DFT results

HSE06 gives cubic Li4Zn4AsP3 (P-43m, #215) (remark: doubtful: it includes the strain energy of another functional's geometry) an energy of mixing from LiZnP and LiZnAs in the F-43m structure of 3.562 meV/atom.